DFT results

compound, space group, theory, result
PdCrV2, No. 123, r2SCAN, ε1 at 633 nm 4.9; imaginary part of the dielectric constant at a wavelength of 633 nm 22
FrAmS2O8, No. 2, r2SCAN, Nv at 300 K 3.4e+20 cm^-3; spacing between the uppermost valence band and the next one of like spin 0.03 eV; absolute energy difference between the majority- and minority-spin VBMs 1.79 eV
ScAlTiO5, P21/c, r2SCAN, formation energy per atom -3.43 eV/atom
Tl2Pb2USe6, C2/m, r2SCAN shifted to the HSE06 gap+SOC, calculated onset–gap separation (E_onset − E_gap) 0.12 eV; direct-transition absorption onset at α = 10 × 10⁴ cm⁻¹ 2.30 eV; direct absorption coefficient at 589 nm 4.8 per μm; ideal PCE at 0.5 μm absorber thickness (direct transitions only) 25.5 %